| formula | space group | system | experiment | method | remark | result |
|---|---|---|---|---|---|---|
| Ga2AlNP2 | Imm2 | - | - | PET-OMAD-S+D3(BJ) (machine-learned potential) | - | softest optical mode frequency at q = 0 (negative if unstable) 91.53 cm^-1 |
| HfZn3 | Pm-3m | - | - | PET-OMat-S (machine-learned potential) | - | softest optical mode frequency at q = 0 (negative if unstable) 94.66 cm^-1 |
| CGe2Si5 | I-42m | sheared by +2.25% between the [110] and [001] axes | - | HSE06 hybrid DFT | - | softest optical mode frequency at q = 0 (negative if unstable) 155.3 cm^-1 |
| Mg3ZnO4 | Pm | - | - | GGA-PBEsol | - | softest optical mode frequency at q = 0 (negative if unstable) 116.8 cm^-1; mean high-frequency relative permittivity 3.392; n_avg (long-wavelength limit, mean over directions) 1.842 |
| CdGaAsTe | R3m | - | - | GGA-PBEsol | - | softest optical mode frequency at q = 0 (negative if unstable) 35.50 cm^-1 |
| ZrIr2Zn | P4/mmm | - | - | BEEF-vdW | - | softest optical mode frequency at q = 0 (negative if unstable) 115.8 cm^-1 |
| SrPdMg | P-6m2 | - | - | SevenNet-l3i5 (machine-learned potential) | - | softest optical mode frequency at q = 0 (negative if unstable) 56.55 cm^-1 |
| OI2 | I41/amd | - | - | rVV10 | - | softest optical mode frequency at q = 0 (negative if unstable) 33.15 cm^-1 |
| zirconium rhenium sulfide ZrReS4 | Cm | - | - | r2SCAN+D3(BJ) | - | softest optical mode frequency at q = 0 (negative if unstable) 126.1 cm^-1 |
| GaCl2Br | C2/m | at 6 GPa | - | DFT-LDA | - | softest optical mode frequency at q = 0 (negative if unstable) -53.88 cm^-1 |
| PbHg4S4Se | R3m | with the lattice vectors of CdHg4S4Se | - | PET-OMAD-S (machine-learned potential) | - | softest optical mode frequency at q = 0 (negative if unstable) -25.01 cm^-1 |
| In3As2Sb | P3m1 | - | - | r2SCAN meta-GGA | - | softest optical mode frequency at q = 0 (negative if unstable) 34.69 cm^-1; average lattice thermal conductivity at 300 K 12.73 W/(m K); lattice contribution to the thermal conductivity normal to the c axis at 300 K 13.05 W/(m K); lattice thermal conductivity κ_L along c at 300 K 12.10 W/(m K); directionally averaged lattice thermal conductivity at 300 K without isotope scattering 12.78 W/(m K) |
| B5N4P | I-4 | - | - | GFN1-xTB (tight binding) | - | softest optical mode frequency at q = 0 (negative if unstable) 477.2 cm^-1 |
| PtPd2In3 intermetallic | P4/mmm | - | - | PET-MAD-S 1.6 (machine-learned potential) | - | softest optical mode frequency at q = 0 (negative if unstable) 57.43 cm^-1 |
| Cs2RbPF6 | Fm-3m | with the lattice vectors of Cs2RbAsF6 | - | HSE06 hybrid DFT | - | softest optical mode frequency at q = 0 (negative if unstable) -240.3 cm^-1 |
| magnesium cadmium mercury telluride MgCd3Hg2Te6 | P3m1 | - | - | GGA-PBEsol | - | softest optical mode frequency at q = 0 (negative if unstable) 15.99 cm^-1 |
| Al7As5Sb2 | R3m | at 6 gigapascals | - | HSE06 hybrid DFT | - | softest optical mode frequency at q = 0 (negative if unstable) 34.03 cm^-1 |
| W2Co3Al intermetallic | Cmmm | - | - | r2SCAN meta-GGA | - | softest optical mode frequency at q = 0 (negative if unstable) 63.59 cm^-1 |
| RbMgBi intermetallic | P4/nmm | biaxially strained by -2.25% in the (110) plane, cell otherwise fixed | - | B1WC | - | softest optical mode frequency at q = 0 (negative if unstable) 52.94 cm^-1 |
| SiC | Imm2 | at 10 GPa | SiC (phase not stated) at ambient pressure: thermal conductivity 4.9 W/(cm K) (approximate) | GGA-PBEsol | - | softest optical mode frequency at q = 0 (negative if unstable) 227.7 cm^-1; average lattice thermal conductivity at 300 K 243.8 W/(m K); directionally averaged lattice thermal conductivity at 300 K without isotope scattering 265.5 W/(m K) |
| PbGe4SiN8 | R3m | - | - | r2SCAN meta-GGA | - | softest optical mode frequency at q = 0 (negative if unstable) 86.09 cm^-1; average lattice thermal conductivity at 300 K 12.26 W/(m K); lattice contribution to the thermal conductivity normal to the c axis at 300 K 11.14 W/(m K); lattice thermal conductivity κ_L along c at 300 K 14.49 W/(m K); directionally averaged lattice thermal conductivity at 300 K without isotope scattering 12.47 W/(m K) |
| GaNbF6 | Fm-3m | - | - | PET-MAD-S 1.6 (machine-learned potential) | - | softest optical mode frequency at q = 0 (negative if unstable) -36.67 cm^-1 |
| Mg2Sc2MoWO8 | C2/m | -0.75% axial strain in the [010] direction | - | r2SCAN meta-GGA | not the ground state | softest optical mode frequency at q = 0 (negative if unstable) -267.4 cm^-1 |
| W2SiGe | P2/m | - | - | PET-OMAD-S (machine-learned potential) | - | softest optical mode frequency at q = 0 (negative if unstable) -123.4 cm^-1 |
| Al2GeS | I-42d | - | - | r2SCAN meta-GGA | - | softest optical mode frequency at q = 0 (negative if unstable) 104.3 cm^-1 |
| LaHBrI | R3m | with the lattice vectors of LaFBrI | - | rVV10 | - | softest optical mode frequency at q = 0 (negative if unstable) 75.74 cm^-1 |
| anti-rutile Ti2N | - | - | - | HSE06 hybrid DFT | - | softest optical mode frequency at q = 0 (negative if unstable) 72.26 cm^-1 |
| ZrSnO4 | I-4m2 | +0.8% biaxial strain in the (001) plane | - | r2SCAN meta-GGA | - | softest optical mode frequency at q = 0 (negative if unstable) 145.6 cm^-1; average lattice thermal conductivity at 300 K 20.18 W/(m K); lattice contribution to the thermal conductivity normal to the c axis at 300 K 23.92 W/(m K); lattice thermal conductivity κ_L along c at 300 K 12.71 W/(m K); directionally averaged lattice thermal conductivity at 300 K without isotope scattering 20.56 W/(m K) |
| Zn4Si | I-42m | on the lattice of Au4Si | - | PET-OMat-S (machine-learned potential) | - | softest optical mode frequency at q = 0 (negative if unstable) -27.90 cm^-1 |
| Al6N5As | P31m | - | - | GGA-PBEsol | - | softest optical mode frequency at q = 0 (negative if unstable) 168.6 cm^-1; mean high-frequency relative permittivity 5.879; average lattice thermal conductivity at 300 K 45.48 W/(m K); lattice contribution to the thermal conductivity normal to the c axis at 300 K 44.00 W/(m K); lattice thermal conductivity κ_L along c at 300 K 48.43 W/(m K); directionally averaged lattice thermal conductivity at 300 K without isotope scattering 45.49 W/(m K) |
| vanadium niobium carbide V4NbC4 | I4/m | - | - | GGA-PBEsol | - | softest optical mode frequency at q = 0 (negative if unstable) 151.7 cm^-1 |
| MnCoZn4 intermetallic | P4/mmm | - | - | HSE06 hybrid DFT | doubtful: the run may have ended in a false, metastable or unconverged electronic or spin state | softest optical mode frequency at q = 0 (negative if unstable) -246.4 cm^-1 |